At the GGA-PBE level, Ba2Mg3Hf2Co2 [P2/m, no. 10] shows a conventional cell volume of 226.7 Å³ and a number of formula units Z of 1.
According to r2SCANh, Ag16Hg7RuSi8O32 [P1, no. 1] has a unit cell volume of 903.7 Å³, a number of atoms in the cell of 64 and a volume per atom of 14.12 Å³.